According to r2SCAN+U+rVV10, RbNpVBr$_{6}$ [No. 163] has a volume of 36.3 Å³ per atom.